[r²SCAN] RbSrBO3 [P63/mmc]: energy of formation = -2.7 eV/atom
[r²SCAN] tetragonal MgGaAl2 [#123]: energy of formation = 0.0 eV/atom
[r²SCAN] rhombohedral ThAgAsO [#166]: energy of formation = -1.9 eV/atom
[r²SCAN] tetragonal Sr8Rh3TiO16 [#121]: energy of formation = -2.5 eV/atom
[MACE-MPA-0 (machine-learned potential)] tetragonal TaPt6Sb [#123]: energy of formation = -0.4 eV/atom
[r²SCAN] tetragonal BaSc2Pt2 [#139]: energy of formation = -1.0 eV/atom
[GGA-PBEsol] trigonal Cu5Ni7 [#156]: energy of formation = 0.0 eV/atom
[GGA-PBEsol] trigonal Fe2Pt7 [#162]: energy of formation = -0.1 eV/atom